- F₈GePb (C2/m): r²SCANh magnetic moment 0.00 μB/formula unit
- Al₂Ni₅Pd (P4/mmm): DFT-r2SCAN magnetic moment 1.72 μB/formula unit
- Rb2MoWBr12 (R-3m): HSEsol (remark: another spin order may be lower) magnetic moment 2.00 μB/formula unit
- Cr₃Li₂O₈W (Cmc2₁): PBE+U (remark: another spin order may be lower) magnetic moment 2.00 μB/formula unit
- Rh2W3O12 (Cmm2): DFT-r2SCAN magnetic moment 0.00 μB/formula unit
- O₄PbPd (P2/m): DFT-r2SCAN magnetic moment 0.00 μB/formula unit
- Fe₃Mn₂Pd (C2/m): DFT-r2SCAN (remark: another spin order may be lower) magnetic moment 14.89 μB/formula unit
- GaNOZn (P3m1): DFT-HSE06 magnetic moment 0.00 μB/formula unit
- Al₂Cs₃H₅ (Amm2): DFT-HSE06 magnetic moment 0.00 μB/formula unit
- KLaP₂S₆ (P2₁/c): r²SCAN+rVV10 magnetic moment 0.00 μB/formula unit
- AlB₂Mn₂ MAB phase (Cmmm): DFT-PBE (remark: other calculations of this phase find no net moment) magnetic moment 0.76 μB/formula unit
- Br₃ClCuRb₂ (Amm2): LDA+SOC (remark: not the ground state) magnetic moment 0.81 μB/formula unit
- Ti8Ta6N11 (R-3m): DFT-r2SCAN magnetic moment 0.00 μB/formula unit
- La₅Tl₃ (P6₃/mcm): DFT-PBE magnetic moment 0.00 μB/formula unit
- AuO₂Rh (R3̄m): DFT-r2SCAN magnetic moment 0.00 μB/formula unit
- Ir₄Si₄Zr₃ (Immm): DFT-r2SCAN magnetic moment 0.00 μB/formula unit